a-Si-O-N (N/(N+O) = 0.11) was studied in r2SCAN+rVV10 (remark: a learned potential made the glass; the cells have voids; this method failed its lab check; its conductivities tend to be low), where its Allen-Feldman thermal conductivity at 300 K equals 0.963 W/(m K) and its thermal diffusivity at 300 K equals 0.567 mm²/s.
Within r2SCAN+rVV10, a-Si-Al-O-N (cation ratio Si:Al = 88:12, N/(N+O) = 0.37) (remark: a learned potential made the glass; this method failed its lab check; its conductivities tend to be low) is found to have a Allen-Feldman thermal conductivity at 300 K of 1.09 W/(m K) and a thermal diffusivity at 300 K of 0.559 mm²/s.
a-Ga–Ge–Se (15 at.% Ga, 25 at.% Ge and 60 at.% Se) was studied in r2SCAN+rVV10 (remark: a learned potential made the glass; this method failed its lab check; its conductivities tend to be low), where its Allen-Feldman thermal conductivity at 300 K equals 0.191 W/(m K) and its thermal diffusivity at 300 K equals 0.134 mm²/s.
Within r2SCAN+rVV10, amorphous Ti85Pb15 oxide (remark: a learned potential made the glass; this method failed its lab check; its conductivities tend to be low) is found to have a Allen-Feldman thermal conductivity at 300 K of 0.995 W/(m K) and a thermal diffusivity at 300 K of 0.393 mm²/s.
amorphous Ge47In13Te40 was studied in r2SCAN+rVV10 (remark: a learned potential made the glass; this method failed its lab check; its conductivities tend to be low), where its Allen-Feldman thermal conductivity at 300 K equals 0.172 W/(m K) and its thermal diffusivity at 300 K equals 0.126 mm²/s.
Within r2SCAN+rVV10, a-TiBiOx (Ti:Bi = 82:18) (remark: a learned potential made the glass; this method failed its lab check; its conductivities tend to be low) is found to have a Allen-Feldman thermal conductivity at 300 K of 1.00 W/(m K) and a thermal diffusivity at 300 K of 0.399 mm²/s.
Within r2SCAN+rVV10, a-Si0.429C0.238N0.333:H (16 at.% H, density 2.019 g/cm³) (remark: a learned potential made the glass; this method failed its lab check; its conductivities tend to be low) is found to have a Allen-Feldman thermal conductivity at 300 K of 0.769 W/(m K) and a thermal diffusivity at 300 K of 0.484 mm²/s.
amorphous Ge29In14Se40Te17 was studied in r2SCAN+rVV10 (remark: a learned potential made the glass; this method failed its lab check; its conductivities tend to be low), where its Allen-Feldman thermal conductivity at 300 K equals 0.170 W/(m K) and its thermal diffusivity at 300 K equals 0.125 mm²/s.
amorphous silicon-boron-carbon (10 at.% Si, 42 at.% B and 48 at.% C, density 2.847 g/cm³) was studied in r2SCAN+rVV10 (remark: a learned potential made the glass; the glass is under strong stress; this method failed its lab check; its conductivities tend to be low), where its Allen-Feldman thermal conductivity at 300 K equals 1.75 W/(m K) and its thermal diffusivity at 300 K equals 0.719 mm²/s.
Within r2SCAN+rVV10, amorphous germanium-antimony-sulfur (50 at.% Ge, 20 at.% Sb and 30 at.% S) (remark: a learned potential made the glass; this method failed its lab check; its conductivities tend to be low) is found to have a Allen-Feldman thermal conductivity at 300 K of 0.220 W/(m K) and a thermal diffusivity at 300 K of 0.143 mm²/s.
amorphous Zr60W40 oxide was studied in r2SCAN+rVV10 (remark: a learned potential made the glass; this method failed its lab check; its conductivities tend to be low), where its Allen-Feldman thermal conductivity at 300 K equals 0.728 W/(m K) and its thermal diffusivity at 300 K equals 0.329 mm²/s.
Within r2SCAN+rVV10, amorphous Si53Al47 oxynitride with 7% N (remark: a learned potential made the glass; this method failed its lab check; its conductivities tend to be low) is found to have a Allen-Feldman thermal conductivity at 300 K of 1.08 W/(m K) and a thermal diffusivity at 300 K of 0.534 mm²/s.
a-Ge–Sb–Te (45 at.% Ge, 25 at.% Sb and 30 at.% Te) was studied in r2SCAN+rVV10 (remark: a learned potential made the glass; this method failed its lab check; its conductivities tend to be low), where its Allen-Feldman thermal conductivity at 300 K equals 0.165 W/(m K) and its thermal diffusivity at 300 K equals 0.125 mm²/s.
Within r2SCAN+rVV10, a-As–Te–Se (13 at.% As, 63 at.% Te and 24 at.% Se) (remark: a learned potential made the glass; this method failed its lab check; its conductivities tend to be low) is found to have a Allen-Feldman thermal conductivity at 300 K of 0.136 W/(m K) and a thermal diffusivity at 300 K of 0.115 mm²/s.
Within r2SCAN+rVV10, a-Ge–As–Te–Se (31 at.% Ge, 12 at.% As, 47 at.% Te and 10 at.% Se) (remark: a learned potential made the glass; this method failed its lab check; its conductivities tend to be low) is found to have a Allen-Feldman thermal conductivity at 300 K of 0.138 W/(m K) and a thermal diffusivity at 300 K of 0.111 mm²/s.
a-Si0.493B0.288N0.219:H (27 at.% H, density 2.413 g/cm³) was studied in r2SCAN+rVV10 (remark: a learned potential made the glass; this method failed its lab check; its conductivities tend to be low), where its Allen-Feldman thermal conductivity at 300 K equals 0.751 W/(m K) and its thermal diffusivity at 300 K equals 0.359 mm²/s.
Within r2SCAN+rVV10, amorphous germanium titanium oxide (Ti/(Ge+Ti) = 0.14) (remark: a learned potential made the glass; this method failed its lab check; its conductivities tend to be low) is found to have a Allen-Feldman thermal conductivity at 300 K of 0.593 W/(m K) and a thermal diffusivity at 300 K of 0.320 mm²/s.
a-AlZrOx (Al:Zr = 76:24) was studied in r2SCAN+rVV10 (remark: a learned potential made the glass; this method failed its lab check; its conductivities tend to be low), where its Allen-Feldman thermal conductivity at 300 K equals 1.23 W/(m K) and its thermal diffusivity at 300 K equals 0.500 mm²/s.
a-In0.54Zn0.34Si0.06Sn0.06Ox was studied in r2SCAN+rVV10 (remark: a learned potential made the glass; this method failed its lab check; its conductivities tend to be low), where its Allen-Feldman thermal conductivity at 300 K equals 0.742 W/(m K) and its thermal diffusivity at 300 K equals 0.295 mm²/s.
a-In–Ga–Se–S (20 at.% In, 8 at.% Ga, 6 at.% Se and 66 at.% S) was studied in r2SCAN+rVV10 (remark: a learned potential made the glass; this method failed its lab check; its conductivities tend to be low), where its Allen-Feldman thermal conductivity at 300 K equals 0.198 W/(m K) and its thermal diffusivity at 300 K equals 0.135 mm²/s.
a-In–Ge–Se (13 at.% In, 22 at.% Ge and 65 at.% Se) was studied in r2SCAN+rVV10 (remark: a learned potential made the glass; this method failed its lab check; its conductivities tend to be low), where its Allen-Feldman thermal conductivity at 300 K equals 0.163 W/(m K) and its thermal diffusivity at 300 K equals 0.122 mm²/s.
amorphous titanium silicon oxide (Si/(Ti+Si) = 0.11) was studied in r2SCAN+rVV10 (remark: a learned potential made the glass; this method failed its lab check; its conductivities tend to be low), where its Allen-Feldman thermal conductivity at 300 K equals 1.10 W/(m K) and its thermal diffusivity at 300 K equals 0.439 mm²/s.
Within r2SCAN+rVV10, amorphous Hf79Ti21 oxide (remark: a learned potential made the glass; this method failed its lab check; its conductivities tend to be low) is found to have a Allen-Feldman thermal conductivity at 300 K of 0.852 W/(m K) and a thermal diffusivity at 300 K of 0.331 mm²/s.
a-Si-O-N (N/(N+O) = 0.26) was studied in r2SCAN+rVV10 (remark: a learned potential made the glass; the cells have voids; this method failed its lab check; its conductivities tend to be low), where its Allen-Feldman thermal conductivity at 300 K equals 0.948 W/(m K) and its thermal diffusivity at 300 K equals 0.543 mm²/s.
a-Hf0.74Si0.19Al0.07Ox was studied in r2SCAN+rVV10 (remark: a learned potential made the glass; this method failed its lab check; its conductivities tend to be low), where its Allen-Feldman thermal conductivity at 300 K equals 0.706 W/(m K) and its thermal diffusivity at 300 K equals 0.304 mm²/s.
Within r2SCAN+rVV10, a-Hf0.62Al0.38Ox (remark: a learned potential made the glass; this method failed its lab check; its conductivities tend to be low) is found to have a Allen-Feldman thermal conductivity at 300 K of 0.875 W/(m K) and a thermal diffusivity at 300 K of 0.344 mm²/s.
amorphous Si67H20C13 at 2.402 g/cm³ was studied in r2SCAN+rVV10 (remark: a learned potential made the glass; the alloy has partly unmixed; this method failed its lab check; its conductivities tend to be low), where its Allen-Feldman thermal conductivity at 300 K equals 0.648 W/(m K) and its thermal diffusivity at 300 K equals 0.342 mm²/s.
Within r2SCAN+rVV10, amorphous silicon zirconium oxide (Zr/(Si+Zr) = 0.06) (remark: a learned potential made the glass; this method failed its lab check; its conductivities tend to be low) is found to have a Allen-Feldman thermal conductivity at 300 K of 0.888 W/(m K) and a thermal diffusivity at 300 K of 0.542 mm²/s.
amorphous Si55H37N8 at 2.264 g/cm³ was studied in r2SCAN+rVV10 (remark: a learned potential made the glass; this method failed its lab check; its conductivities tend to be low), where its Allen-Feldman thermal conductivity at 300 K equals 0.599 W/(m K) and its thermal diffusivity at 300 K equals 0.309 mm²/s.
a-Ge–Si–Te (17 at.% Ge, 41 at.% Si and 42 at.% Te) was studied in r2SCAN+rVV10 (remark: a learned potential made the glass; this method failed its lab check; its conductivities tend to be low), where its Allen-Feldman thermal conductivity at 300 K equals 0.162 W/(m K) and its thermal diffusivity at 300 K equals 0.126 mm²/s.